hexagonal TiMgGa intermetallic (P63/mmc, No. 194) / PET-MAD-S 1.6 (machine-learned potential) / polycrystalline shear modulus in the Voigt-Reuss-Hill approximation: 55.45 GPa / polycrystalline Young's modulus (Hill): 136.7 GPa / C11: 159.3 GPa / C12: 60.90 GPa / C13: 46.13 GPa / C33: 145.4 GPa
orthorhombic GeSn3O8 (Pmmm, No. 47) / r²SCAN / polycrystalline shear modulus in the Voigt-Reuss-Hill approximation: 103.7 GPa / polycrystalline Young's modulus (Hill): 267.9 GPa / ν_VRH: 0.292 / polycrystalline longitudinal elastic wave velocity vl: 7.251 km/s / speed of sound (shear waves, polycrystal): 3.929 km/s / Debye temperature (elastic): 578.7 K
TlSbF6 (R-3) / SevenNet-l3i5 (machine-learned potential) / polycrystalline shear modulus in the Voigt-Reuss-Hill approximation: 5.67 GPa / polycrystalline Young's modulus (Hill): 14.74 GPa / C11: 22.93 GPa / C12: 10.13 GPa / C13: 6.41 GPa / C33: 19.84 GPa
orthorhombic Mo3Pt4Co intermetallic (Cmm2, No. 35), using the Mo3Ru4Co cell parameters / MACE-MPA-0 (machine-learned potential) / polycrystalline shear modulus in the Voigt-Reuss-Hill approximation: 114.6 GPa / polycrystalline Young's modulus (Hill): 310.6 GPa / ν_VRH: 0.355 / polycrystalline longitudinal elastic wave velocity vl: 5.570 km/s / speed of sound (shear waves, polycrystal): 2.640 km/s / Debye temperature (elastic): 365.0 K
rhombohedral Ge7S2Se2Te3 (R-3m, No. 166) / GGA-PBEsol / polycrystalline shear modulus in the Voigt-Reuss-Hill approximation: 46.86 GPa / polycrystalline Young's modulus (Hill): 112.5 GPa / C11: 120.8 GPa / C12: 28.00 GPa / C13: 41.35 GPa / C33: 101.3 GPa
FeIr4Ni4 (I4/mmm) / PET-OMat-S (machine-learned potential) / polycrystalline shear modulus in the Voigt-Reuss-Hill approximation: 114.8 GPa / polycrystalline Young's modulus (Hill): 295.1 GPa / C11: 408.5 GPa / C12: 122.9 GPa / C13: 172.1 GPa / C33: 317.9 GPa
orthorhombic Cd2SnGeP4 (Aem2, No. 39) / PET-OMat-S+D3(BJ) (machine-learned potential) / polycrystalline shear modulus in the Voigt-Reuss-Hill approximation: 31.06 GPa / polycrystalline Young's modulus (Hill): 80.21 GPa / maximum phonon frequency at Γ (simulation cell): 388.4 1/cm / energy relative to the I-4 ordering: 26.85 meV atom⁻¹ / ν_VRH: 0.291 / polycrystalline longitudinal elastic wave velocity vl: 4.730 km/s
Rh3Cu (P4/mmm) / PET-OMAD-S (machine-learned potential) / polycrystalline shear modulus in the Voigt-Reuss-Hill approximation: 127.8 GPa / polycrystalline Young's modulus (Hill): 327.6 GPa / C11: 455.2 GPa / C12: 134.2 GPa / C13: 189.7 GPa / C33: 326.7 GPa
triclinic BeCd3HgTe5 (beryllium cadmium mercury telluride) (P1, No. 1) / PET-OMat-S (machine-learned potential) / polycrystalline shear modulus in the Voigt-Reuss-Hill approximation: 16.55 GPa / polycrystalline Young's modulus (Hill): 43.33 GPa / maximum phonon frequency at Γ (simulation cell): 401.1 1/cm / mixing energy relative to BeCd4Te5 and BeHg4Te5 in the I-4 structure: 1.528 meV atom⁻¹ / ν_VRH: 0.309 / polycrystalline longitudinal elastic wave velocity vl: 3.178 km/s
tetragonal Y2ZrInN (yttrium zirconium indium nitride) (P4/mmm, No. 123) / SevenNet-0 (machine-learned potential) / polycrystalline shear modulus in the Voigt-Reuss-Hill approximation: 37.36 GPa / polycrystalline Young's modulus (Hill): 98.64 GPa / C11: 156.3 GPa / C12: 39.52 GPa / C13: 59.85 GPa / C33: 205.5 GPa
SrAuSn3 (I4mm) / PET-OMat-S (machine-learned potential) / polycrystalline shear modulus in the Voigt-Reuss-Hill approximation: 3.14 GPa / polycrystalline Young's modulus (Hill): 9.22 GPa / C11: 54.17 GPa / C12: 51.89 GPa / C13: 44.26 GPa / C33: 65.78 GPa
CuNi3V4O14 (P1) / MACE-MPA-0 (machine-learned potential) / polycrystalline shear modulus in the Voigt-Reuss-Hill approximation: 25.15 GPa / polycrystalline Young's modulus (Hill): 64.81 GPa / maximum phonon frequency at Γ (simulation cell): 921.7 1/cm / mixing energy relative to Cu2V2O7 and Ni2V2O7 in the C2/c structure: 3.110 meV atom⁻¹ / ν_VRH: 0.289 / polycrystalline longitudinal elastic wave velocity vl: 4.798 km/s
monoclinic TiZn2Al5 intermetallic (C2/m, No. 12) / MACE-MPA-0 (machine-learned potential) (remark: doubtful) / polycrystalline shear modulus in the Voigt-Reuss-Hill approximation: 29.55 GPa / polycrystalline Young's modulus (Hill): 79.78 GPa / ν_VRH: 0.350 / polycrystalline longitudinal elastic wave velocity vl: 5.492 km/s / speed of sound (shear waves, polycrystal): 2.637 km/s / Debye temperature (elastic): 355.4 K
trigonal Sr2CdH6 (strontium cadmium hydride) (P-3m1, No. 164) / SevenNet-0 (machine-learned potential) / polycrystalline shear modulus in the Voigt-Reuss-Hill approximation: 20.79 GPa / polycrystalline Young's modulus (Hill): 53.52 GPa / C11: 72.82 GPa / C12: 30.73 GPa / C13: 28.40 GPa / C33: 58.81 GPa
cubic Mg4CoPt3Sb4 (magnesium cobalt platinum antimonide) (P-43m, No. 215) / PET-OMat-S (machine-learned potential) / polycrystalline shear modulus in the Voigt-Reuss-Hill approximation: 31.18 GPa / polycrystalline Young's modulus (Hill): 83.62 GPa / maximum phonon frequency at Γ (simulation cell): 266.9 1/cm / mixing energy relative to MgCoSb and MgPtSb in the F-43m structure: -6.920 meV atom⁻¹ / ν_VRH: 0.341 / polycrystalline longitudinal elastic wave velocity vl: 3.966 km/s
monoclinic GaN4 (gallium nitride) (C2/m, No. 12) / PET-OMat-S (machine-learned potential) / polycrystalline shear modulus in the Voigt-Reuss-Hill approximation: 53.55 GPa / polycrystalline Young's modulus (Hill): 136.5 GPa / ν_VRH: 0.274 / polycrystalline longitudinal elastic wave velocity vl: 6.372 km/s / speed of sound (shear waves, polycrystal): 3.553 km/s / Debye temperature (elastic): 549.5 K
Ti6PdPt (Pm-3) / EAM (force field) / polycrystalline shear modulus in the Voigt-Reuss-Hill approximation: 26.31 GPa / polycrystalline Young's modulus (Hill): 73.86 GPa / maximum phonon frequency at Γ (simulation cell): 410.4 1/cm / mixing energy relative to Ti3Pt and Ti3Pd in the Pm-3n structure: 3.447 meV atom⁻¹ / ν_VRH: 0.404 / polycrystalline longitudinal elastic wave velocity vl: 4.810 km/s
tetragonal Cu2CdGeTe4 (I-42m, No. 121) / r²SCAN / polycrystalline shear modulus in the Voigt-Reuss-Hill approximation: 22.58 GPa / polycrystalline Young's modulus (Hill): 59.11 GPa / C11: 71.26 GPa / C12: 42.12 GPa / C13: 42.19 GPa
Hf3Ir5 (Pbam) / r²SCAN / polycrystalline shear modulus in the Voigt-Reuss-Hill approximation: 113.5 GPa / polycrystalline Young's modulus (Hill): 296.0 GPa / ν_VRH: 0.303 / polycrystalline longitudinal elastic wave velocity vl: 4.603 km/s / speed of sound (shear waves, polycrystal): 2.446 km/s / Debye temperature (elastic): 320.5 K
monoclinic Ba3TaO6 (barium tantalum oxide) (C2/m, No. 12) / MACE-MPA-0 (machine-learned potential) / polycrystalline shear modulus in the Voigt-Reuss-Hill approximation: 22.47 GPa / polycrystalline Young's modulus (Hill): 61.19 GPa / ν_VRH: 0.362 / polycrystalline longitudinal elastic wave velocity vl: 4.050 km/s / speed of sound (shear waves, polycrystal): 1.886 km/s / Debye temperature (elastic): 240.8 K
Cd2GaBiO6 (R3), on the lattice of Mg2GaBiO6 / MACE-MPA-0 (machine-learned potential) / polycrystalline shear modulus in the Voigt-Reuss-Hill approximation: 62.59 GPa / polycrystalline Young's modulus (Hill): 172.9 GPa / C11: 377.6 GPa / C12: 256.0 GPa / C13: 188.8 GPa / C33: 252.9 GPa
trigonal Mg2Zn4SeTe5 (P3m1, No. 156), using the Cd2Zn4SeTe5 cell parameters / PET-OMat-S (machine-learned potential) / polycrystalline shear modulus in the Voigt-Reuss-Hill approximation: 16.92 GPa / polycrystalline Young's modulus (Hill): 43.91 GPa / C11: 61.41 GPa / C12: 23.97 GPa / C13: 20.43 GPa / C33: 72.76 GPa
orthorhombic Cr3Zn intermetallic (Cmmm, No. 65) / SevenNet-0 (machine-learned potential) / polycrystalline shear modulus in the Voigt-Reuss-Hill approximation: 37.46 GPa / polycrystalline Young's modulus (Hill): 105.5 GPa / ν_VRH: 0.408 / polycrystalline longitudinal elastic wave velocity vl: 5.657 km/s / speed of sound (shear waves, polycrystal): 2.225 km/s / Debye temperature (elastic): 326.6 K
monoclinic Ba2La2O2Se3 (C2/m, No. 12) / SevenNet-0 (machine-learned potential) / polycrystalline shear modulus in the Voigt-Reuss-Hill approximation: 16.51 GPa / polycrystalline Young's modulus (Hill): 42.64 GPa / maximum phonon frequency at Γ (simulation cell): 510.6 1/cm / ν_VRH: 0.292 / polycrystalline longitudinal elastic wave velocity vl: 3.254 km/s / speed of sound (shear waves, polycrystal): 1.765 km/s